Formula	Space group	System	Method	Volume [Å³ per atom]
TaVPt6	Cmmm	+1.6% biaxial strain in the (001) plane	DFT (PBEsol)	15
CsTlO2	R-3m	-2.25% biaxial strain in the (0001) plane	SevenNet-0 (machine-learned potential)	19